crystal & space group & functional & remark & result \\
\hline
Ti8C5 & R-3m & r²SCAN & - & volume of the conventional unit cell (hexagonal axes, 39 atoms) 482.0 Å³ \\
NaAc2OsSe6 & Fm-3m & PET-OMat-S (machine-learned potential) & - & volume of the conventional unit cell (40 atoms) 1052 Å³ \\
TlMgAlCl6 & P312 & PET-OMat-S (machine-learned potential) & - & volume of the conventional unit cell 254.4 Å³; number of atoms in the cell 9 \\
In4NAs2Bi & R3m & PET-OMAD-S (machine-learned potential) & - & volume of the conventional unit cell (hexagonal axes, Z = 3) 640.9 Å³; volume per atom 26.70 Å³ \\
Cu$_3$Ga$_2$IrO$_6$ & C2/m & r²SCAN & - & volume of the conventional unit cell 271.4 Å³; number of atoms in the cell 24; volume per atom 11.31 Å³ \\
Nb$_8$Ti & I4/mmm & GFN1-xTB (tight binding) & doubtful: the cell isn't fully relaxed & volume of the conventional unit cell 332.4 Å³; number of formula units Z 2 \\
V$_6$Zn$_2$N & P4/mmm & SevenNet-0 (machine-learned potential) & - & volume of the conventional unit cell 113.8 Å³; number of formula units Z 1 \\
MgNiO$_3$ & R-3 & PBEsol & - & volume of the conventional unit cell (hexagonal axes, Z = 6) 279.2 Å³ \\